## Ru4Sc5Y (P4/mmm, #123)
r2SCAN meta-GGA results
formation enthalpy: -0.5 eV per atom

## Sc2PtAl4Sn2 (I4/mmm)
DFT (PBEsol) results
formation enthalpy: -0.6 eV per atom

## spherocobaltite (CoCO3)
DFT (PBEsol) results
formation enthalpy: -1.1 eV per atom
experimental value: formation enthalpy -723 kJ/mol

## Sn2TiSe6 (R-3, #148)
HSE06+D3(BJ) results
formation enthalpy: -0.6 eV per atom

## Fe3P (I-4)
r2SCAN+rVV10 results
formation enthalpy: -0.3 eV per atom
experimental value: formation enthalpy -39 kcal/mol (298 K)

## RbTa3O12Se2 (P-3m1, #164)
r2SCAN meta-GGA results
formation enthalpy: -2.3 eV per atom

## Bi2Sn3Se6 (P-31m, #162)
SOGGA results
remark: doubtful: it includes the strain energy of another functional's geometry
formation enthalpy: -0.3 eV per atom

## Cu3Au-type Ir3Zr
r2SCAN meta-GGA results
formation enthalpy: -0.8 eV per atom

## Sb3Al2N3P2 (Cm, #8)
r2SCAN meta-GGA results
formation enthalpy: -0.1 eV per atom

## Mg2Al2B6O (R-3m)
r2SCAN meta-GGA results
formation enthalpy: -0.6 eV per atom

## TaIrSi (F-43m)
MS2 results
remark: doubtful: it includes the strain energy of another functional's geometry
formation enthalpy: -0.6 eV per atom

## Ga2Sr3O6 (R-3c, #167)
DFT-LDA results
remark: doubtful: it includes the strain energy of another functional's geometry
formation enthalpy: -2.6 eV per atom